## a-In$_{0.79}$Sn$_{0.21}$O$_{x}$
r2SCAN+rVV10 results
remark: a learned potential made the glass
mass density (ρ): 6.768 g/cm3
Young's modulus of elasticity: 104.052 GPa
cation coordination number (mean): 5.667
bond length (mean): 2.137 angstrom
energy of formation ΔE$_{f}$: -1.766 eV per atom

## Hf$_{2}$Ti$_{3}$Ni$_{2}$ (C2/m)
DFT-r2SCAN results
rigidity modulus: 41.5 GPa
Young's modulus of elasticity: 113 GPa
Poisson coefficient: 0.36
calculated density: 8.77 g/cm3
hydrostatic bulk modulus: 135 GPa
universal elastic anisotropy index: 2.5

## Li$_{3}$TaSeS$_{3}$ (R3m)
DFT-HSE06 results
calculated electronic band gap: 3.96 eV

## La$_{2}$PtS (R-3m)
r2SCAN+rVV10 results
S quadrupolar coupling constant C$_{Q}$ (absolute value): 0.857 MHz
highest ν$_{NQR}$(S): 0.428 MHz

## Cs3Rb2TlBr6 (C2/m)
r2SCAN+rVV10 results
bulk elastic modulus: 16 GPa

## Al8C3N4 (R-3m), at 300 K
DFT-r2SCAN results
wavenumber below which modes carry 50% of the heat in a polycrystal with 100 nm grains: 227 cm⁻¹
wavenumber below which modes carry 90% of the heat in a polycrystal with 100 nm grains: 384 cm⁻¹

## barium aluminum oxide (BaAl$_{2}$O$_{4}$) (Ama2), (001) plane strained biaxially by -1%
SCAN+rVV10 results
E$_{strain}$: 2.049 meV/atom
mean in-plane normal stress in the tension-positive convention: -2.097 GPa

## SrSc4In5 (P4/mmm)
DFT-r2SCAN results
Sr-site V$_{zz}$: -3.12 ×10²¹ V/m²
η$_{Q}$(Sr): 0.00
Sr quadrupolar coupling constant C$_{Q}$ (absolute value): 23.0 MHz
highest ν$_{NQR}$(Sr): 3.83 MHz